Simulation summary

formula	theory	free energy of solute segregation to grain boundaries [eV]	lowest site segregation energy ΔE_seg [eV]	excess volume per solute atom [Å^3]
I in Ta at 650 K	r²SCAN	-1.242	-1.065	3.975
solid solution of aluminum in silver at a temperature of 650 K	r²SCAN	-0.144	-0.236	-2.46
solid solution of sodium in gold at a temperature of 400 K	r²SCAN	-0.236	-0.245	1.019
Sn in Cu at 750 K	r²SCAN	-0.589	-1.01	10.6